Simulation summary

Compound, Space group, Functional, Result
NaBaAs, P4/nmm, DFT (LDA), unit cell volume (6 atoms) 170.7 Å³
As2Se3, R-3m, PBE+D3(BJ), "unit cell volume (hexagonal axes, 15 atoms) 334.8 Å³"
AgGaTe2, I-42d, PET-OMAD-S (machine-learned potential), unit cell volume (16 atoms) 480.1 Å³
WO2I2, I4/mmm, rev-vdW-DF2, unit cell volume (10 atoms) 247.2 Å³; volume per atom 24.72 Å³
In4C2TeSe, R3m, PBE+D3(BJ), unit cell volume (hexagonal axes) 1129 Å³; number of atoms in the cell 48
CaFe2S4, I4/m, hybrid DFT (HSE06), unit cell volume 331.3 Å³; number of formula units Z 2
Mn3CrS6, R-3, DFT (r2SCAN), "unit cell volume (hexagonal axes, 30 atoms) 547.5 Å³"
Hf3NbO8, Amm2, DFT (PBE), unit cell volume (Z = 2) 270.3 Å³
NdIr2Si2, I4/mmm, DFT (r2SCAN), unit cell volume (10 atoms) 170.6 Å³; volume per atom 17.06 Å³
ordered Sn0.25Ge0.75O2, Cmmm, PET-OMat-S (machine-learned potential), unit cell volume (24 atoms) 251.0 Å³
La3PdGa5, P-62m, PET-OMat-S (machine-learned potential), unit cell volume 206.4 Å³; number of atoms in the cell 9
HfSi2N4, Cc, DFT (PBE), unit cell volume (28 atoms) 305.5 Å³